Computed values

At the r²SCAN with HSE06's shift level, a-Al0.67Sc0.33Ox (remark: a learned potential made the glass) shows a calculated optical band gap Eg from the Tauc plot of 5.861 eV and a real part of the refractive index at 633 nm of 1.820.

At the r²SCAN with HSE06's shift level, a-S0.37Ge0.33Se0.3 (remark: a learned potential made the glass; this method failed a lab check: Tauc gap, between like materials) shows a calculated optical band gap Eg from the Tauc plot of 1.877 eV.